First-principles data

With hybrid DFT (HSE06), we obtain for the Si3Ge(112) [diamond structure (110)]/AlInP2(100) [zincblende (110)] interface, fit 2 (remark: not checked against measurements) a barrier height for holes going from Si3Ge to AlInP2 of 0.74 eV and a barrier height for electrons going from AlInP2 to Si3Ge of -0.61 eV. Calculations on the antimony telluride (0001)/Cu2SiS3(010) interface with r2SCAN+rVV10 with HSE06 band edges yield a barrier height for holes going from Sb2Te3 to Cu2SiS3 of 0.506 eV and a barrier height for electrons going from Cu2SiS3 to Sb2Te3 of -1.79 eV. Calculations on P-3m1 ZrS2(0001) on R-3m Bi2Se3(0001) with r2SCAN+rVV10 with HSE06 band edges yield a barrier height for holes going from ZrS2 to Bi2Se3 of -0.776 eV and a barrier height for electrons going from Bi2Se3 to ZrS2 of 0.674 eV. With r2SCAN+rVV10 with HSE06 band edges, we obtain for the zinc oxide (11-20)/lanthanum niobate (010) interface a barrier height for holes going from ZnO to LaNbO4 of 1.39 eV and a barrier height for electrons going from LaNbO4 to ZnO of -1.35 eV. Calculations on the cubic hafnium oxide (111)/calcium chromate (100) interface with r2SCAN+rVV10 with HSE06 band edges yield a barrier height for holes going from HfO2 to CaCrO4 of 0.88 eV and a barrier height for electrons going from CaCrO4 to HfO2 of 2.75 eV. Calculations on the cubic zinc sulfide (100)/aluminum phosphide (100) interface, fit 2 with r2SCAN+rVV10 with HSE06 band edges yield a barrier height for holes going from ZnS to AlP of -0.20 eV. With r2SCAN+rVV10 with HSE06 band edges, we obtain for the lanthanum yttrium oxide (110)/arsenic telluride (100) interface a barrier height for holes going from LaYO3 to As2Te3 of -1.67 eV and a barrier height for electrons going from As2Te3 to LaYO3 of 4.02 eV. Calculations on the lanthanum nitride (100)/aluminum antimonide (110) interface with r2SCAN+rVV10 with HSE06 band edges yield a barrier height for holes going from LaN to AlSb of -0.32 eV and a barrier height for electrons going from AlSb to LaN of -1.23 eV. Calculations on the boron arsenide (110)/potassium chloride (100) interface with r2SCAN+rVV10 with HSE06 band edges yield a barrier height for holes going from BAs to KCl of 1.86 eV and a barrier height for electrons going from KCl to BAs of -2.97 eV. With r2SCAN+rVV10 with HSE06 band edges, we obtain for the Ca3BiN(100)/GeAsSe(001) interface a barrier height for holes going from Ca3BiN to GeAsSe of 1.49 eV. Calculations on the indium antimonide (110)/barium zinc oxysulfide (110) interface with r2SCAN+rVV10 with HSE06 band edges yield a barrier height for holes going from InSb to BaZnOS of 1.22 eV and a barrier height for electrons going from BaZnOS to InSb of -2.07 eV. Calculations on the hexagonal molybdenum ditelluride (0001)/rubidium sulfide (111) interface with r2SCAN+rVV10 with HSE06 band edges yield a barrier height for holes going from MoTe2 to Rb2S of -0.496 eV and a barrier height for electrons going from Rb2S to MoTe2 of -2.25 eV. With r2SCAN+rVV10 with HSE06 band edges, we obtain for the red lead (110)/scandium oxysulfide (0001) interface a barrier height for holes going from Pb3O4 to Sc2O2S of -0.191 eV and a barrier height for electrons going from Sc2O2S to Pb3O4 of -1.69 eV. Calculations on F-43m CdTe(100) on Aea2 Si2CN4(100) with r2SCAN+rVV10 with HSE06 band edges yield a barrier height for holes going from CdTe to Si2CN4 of 1.39 eV and a barrier height for electrons going from Si2CN4 to CdTe of -3.09 eV. With r2SCAN+rVV10 with HSE06 band edges, we obtain for the antimony trisulfide (100)/Bi2GeTe4(0001) interface a barrier height for holes going from Sb2S3 to Bi2GeTe4 of -0.53 eV. Calculations on the barium tritelluride (001)/tetragonal lead titanate (100) interface with r2SCAN+rVV10 with HSE06 band edges yield a barrier height for holes going from BaTe3 to PbTiO3 of -0.51 eV and a barrier height for electrons going from PbTiO3 to BaTe3 of -1.99 eV.